Calculated properties

* monoclinic CaGeO5Zr (space group C2/c, monoclinic): HSE06 cell volume (Z = 4) 430.9 Å³
* tetragonal Nb8RhSb4Si2 (space group I-42m, tetragonal): r²SCAN cell volume (Z = 2) 543.9 Å³
* α-bismuth telluride: rVV10 cell volume (hexagonal axes) 542.0 Å³, number of formula units Z 3
* TiMoSi2C4 (space group P3m1): optB88-vdW cell volume 94.66 Å³, number of atoms in the cell 8
* trigonal Al2C2MoV3 (space group P3m1, trigonal): PBEsol cell volume 96.91 Å³, number of formula units Z 1
* WTe2Cl6 (space group P21/c): r²SCAN+U+rVV10 cell volume 1039 Å³, number of formula units Z 4
* tetragonal Cs2CuF6 (space group I4/mmm, tetragonal): r²SCAN cell volume (18 atoms) 356.0 Å³
* tetragonal GeO4Ti (space group P-4m2, tetragonal): rigid-ion Morse (force field) (remark: doubtful: it relaxed to a cell whose proportions differ from the given one's by over 8%) cell volume 66.29 Å³, number of atoms in the cell 6
* rhombohedral LaO6SbZn2 (space group R-3, rhombohedral): PBE cell volume (hexagonal axes) 424.2 Å³, number of formula units Z 3
* trigonal Cu2InO4Sc (space group P-3m1, trigonal): LDA cell volume (Z = 1) 102.0 Å³
* tetragonal Al2CdFeRh4 (space group P4/mmm, tetragonal): r²SCAN cell volume (Z = 1) 112.2 Å³
* zinc-blende GaSb (space group F-43m): vdW-DF-cx cell volume 236.1 Å³, number of formula units Z 4, volume per atom 29.51 Å³
* Na6CS (space group P-6m2): MACE-MPA-0 (machine-learned potential) cell volume 176.0 Å³, number of atoms in the cell 8
* Mg12Cd2Zn4Ni3O21 (space group P-3m1): r²SCAN+U cell volume 407.0 Å³, number of atoms in the cell 42
* tetragonal AgLa2Sc (space group P4mm, tetragonal): N12 cell volume (Z = 1) 112.5 Å³
* monoclinic CuNa2O8S2 (space group C2/m, monoclinic): r²SCAN+U cell volume 337.7 Å³, number of atoms in the cell 26, volume per atom 12.99 Å³